DFT results

tetragonal K2CoNpO6 (I4/mmm, no. 139) was studied in r²SCAN+U, where its distance to the next valence band of its spin equals 0.02 eV.

Ca2CrVO6 (P21/c) was studied in r²SCAN+U, where its distance to the next valence band of its spin equals 0.20 eV.

Within r²SCAN+U, PbNi2F9 (C2) is found to have a distance to the next valence band of its spin of 0.13 eV.

TlCuMnSe2 (I-4m2) was studied in r2SCAN meta-GGA, where its distance to the next valence band of its spin equals 0.09 eV.

monoclinic LiAc3Cr2O9 (C2, no. 5) was studied in r²SCAN+U, where its distance to the next valence band of its spin equals 0.01 eV.

rhombohedral LiSm2FeO6 (R-3, no. 148) was studied in r²SCAN+U, where its distance to the next valence band of its spin equals 0.23 eV.

Within r2SCAN meta-GGA, SrLaCuRuO6 (Pc) is found to have a distance to the next valence band of its spin of 0.00 eV.

Within r²SCAN+rVV10, monoclinic Re2PCl13 (P21/m, no. 11) is found to have a distance to the next valence band of its spin of 0.00 eV.